Computed values

DFT-r2SCAN gives a largely disordered Y3Ru gate electrode on ZrO2, interfacial oxygen 2 nm⁻² (remark: a learned potential made the glass) a work function of the parted electrode of 3.069 eV and a unrelaxed work of separation of 4.583 J/m².